{"compound": "Ga7S10", "space_group": "R32", "system": "600 K", "method": "r2SCAN meta-GGA", "frequency at which the normalised accumulated lattice thermal conductivity reaches 50% [cm⁻¹]": 32, "frequency at which the normalised accumulated lattice thermal conductivity reaches 90% [cm⁻¹]": 61}